PBEsol gives FeO6Pb2Zr (Fm-3m) (remark: doubtful) a volume of the unit cell of 489.4 Å³ and a number of atoms in the cell of 40. PET-OMat-S (machine-learned potential) predicts that CRu3Zr (Pm-3m) has a conventional cell volume (Z = 1) of 68.44 Å³ and a volume per atom of 13.69 Å³. r²SCAN predicts that Nd3Rh4Sn13 (Pm-3n) has a cell volume V (Z = 2) of 926.8 Å³ and a volume per atom of 23.17 Å³. PET-OMat-S+D3(BJ) (machine-learned potential) gives Bi2CaMg2 (P-3m1) a volume of the unit cell (Z = 1) of 146.5 Å³. r²SCAN predicts that GaNb4S8 (F-43m) has a unit cell volume (52 atoms) of 1010 Å³. r²SCAN predicts that CaNbO6Sb (Cm) has a unit cell volume (18 atoms) of 249.0 Å³. PBE+D3 predicts that CeRh3 (Pm-3m) has a unit cell volume of 64.60 Å³, a number of formula units Z of 1 and a volume per atom of 16.15 Å³. PBEsol predicts that trinickel diselenide (Cmcm) has a conventional cell volume (20 atoms) of 268.4 Å³ and a volume per atom of 13.42 Å³. GFN1-xTB (tight binding) gives 2H-WSe2 (P63/mmc) a unit cell volume of 113.1 Å³ and a number of formula units Z of 2. r²SCAN predicts that N3NaSi2 (Cmc2_1) has a unit cell volume (Z = 4) of 253.0 Å³. PBEsol predicts that GeO6Si2 (C222) has a cell volume V of 263.6 Å³, a number of atoms in the cell of 18 and a volume per atom of 14.65 Å³. rev-vdW-DF2 predicts that AlS2 (R3m) has a unit-cell volume (hexagonal axes) of 163.2 Å³ and a number of formula units Z of 3.